Calculated properties

With HSE, we obtain for Na₂ZnSnSe₄ (C2) a calculated band gap E_g of 2.25 eV.
With GGA-PBE, we obtain for CuAu₂TaSe₄ (P4̄2m) a D_calc of 7.33 g/cm³, a decomposition energy (negative if stable) of 6 meV atom⁻¹ and a cohesive energy E_c of 3.94 eV atom⁻¹.
Calculations on NaH (Fm-3m) with PET-OMAD-S (machine-learned potential) yield a modulus of rigidity (Hill average) of 18.23 GPa, a Young's modulus E in the Hill approximation of 42.99 GPa, a second-order elastic constant C11 of 45.46 GPa, a second-order elastic constant C12 of 10.75 GPa, a second-order elastic constant C44 of 18.84 GPa and a Hill-averaged Poisson ratio of 0.179.
With GGA-PBE, we obtain for face-centered cubic Pd (+2.4% uniaxial strain along [001]) a ρλ perpendicular to the c-axis of 4.296 10⁻¹⁶ Ω m², a ρ_0 × λ (∥ c) of 4.288 10⁻¹⁶ Ω m², an energy relative to the unstrained structure of 2.260 meV atom⁻¹ and a σ (uniaxial, tension positive) of 2.011 GPa.
With r²SCAN, we obtain for LaPt3Si (P4mm) a logarithmic average phonon frequency ω_log in r2SCAN of 11.6 meV, a London magnetic penetration depth of the defect-free crystal from r2SCAN of 56 nm, a clean-limit coherence length (r2SCAN) of 255 nm, a Fermi-surface variation of the superconducting energy gap Δ calculated with r2SCAN of 41 % and a λ_ep⟨(ħω)²⟩ of 171 meV².
With GGA-PBEsol, we obtain for InAl2P2As (P3m1) a lowest ω_opt(Γ) (< 0 if imaginary) of 54.19 1/cm, a direction-averaged lattice contribution to the thermal conductivity at room temperature of 20.76 W m⁻¹ K⁻¹, an in-plane (⊥ c) lattice thermal conductivity at room temperature of 24.59 W m⁻¹ K⁻¹, a c-axis phonon thermal conductivity κ_ph at room temperature of 13.12 W m⁻¹ K⁻¹ and a mean κ_lat of the monoisotopic crystal at room temperature of 20.79 W m⁻¹ K⁻¹.
With GGA-PBEsol, we obtain for Nb₂IrCu (Pmm2) (on the lattice of Mo2IrCu) an electronic density of states near the Fermi level (within about 0.2 eV) of 0.746 states/eV per atom, a mean magnitude of the group velocity on the Fermi surface of 3.801 10⁵ m/s, an unscreened plasma energy averaged over polarisation directions of 5.228 eV and a direction-averaged ρλ of 8.677 10⁻¹⁶ Ω m².
With vdW-DF-cx, we obtain for Cs₄Ag₃Cl₃ (R3̄m) a volume per atom of 37.1 Å^3/atom.